Calculated properties

| Crystal | Space group | Theory | abs(d33) [pC/N] |
|---|---|---|---|
| CsLi4Cl5 | Pmc21 | r2SCAN, for one domain at 0 K | 31.1 |